Simulation summary

DFT-r2SCAN gives Na₂SiO₃ in Cc, no. 9 a total magnetic moment per formula unit of 0.00 μB.

r2SCAN+rVV10 gives Ni(ClO₄)₂ in R3̄, no. 148 a total magnetic moment per formula unit of 2.00 μB.

DFT-PBE gives KLuO₂ in R3̄m, no. 166 a total magnetic moment per formula unit of 0.00 μB.

DFT-r2SCAN gives LiVAs in P4/nmm, no. 129 a total magnetic moment per formula unit of 0.00 μB.

DFT-HSE06 predicts that Mn₂Au₃Al in P4mm, no. 99 (remark: another spin order may be lower) has a total magnetic moment per formula unit of 8.96 μB.

DFT-r2SCAN predicts that Na2Pb2O3 in R3c has a total magnetic moment per formula unit of 0.00 μB.

DFT-r2SCAN gives BaZr₂N₃ in P3̄m1, no. 164 a total magnetic moment per formula unit of 0.00 μB.

LDA+U predicts that NpBr₃ in P6₃/m, no. 176 (remark: other calculations of this phase find no net moment) has a total magnetic moment per formula unit of 4.0 μB.

HSE06+D3(BJ) gives ZrTa₂MoS₈ in Pmm2, no. 25 (remark: another spin order may be lower) a total magnetic moment per formula unit of 0.76 μB.

DFT-r2SCAN predicts that YThC₂N in Cm, no. 8 has a total magnetic moment per formula unit of 0.00 μB.

DFT-r2SCAN predicts that PrGaO3 in Pnma (remark: 4f moments left out) has a total magnetic moment per formula unit of 0.00 μB.

DFT-r2SCAN predicts that Ni5Cu4 in I4/mmm (remark: doubtful) has a total magnetic moment per formula unit of 2.56 μB.

rVV10 gives Hf₂VS₄Se₂ in C2/m, no. 12 (remark: another spin order may be lower) a total magnetic moment per formula unit of 1.05 μB.

r2SCAN+U predicts that Sr2OsMoO6 in P21/c has a total magnetic moment per formula unit of 0.00 μB.

DFT-r2SCAN gives Sr₂Cu₅Al₅ in Cmmm, no. 65 a total magnetic moment per formula unit of 0.00 μB.

DFT-r2SCAN predicts that CaGe₃ in I4/mmm, no. 139 has a total magnetic moment per formula unit of 0.00 μB.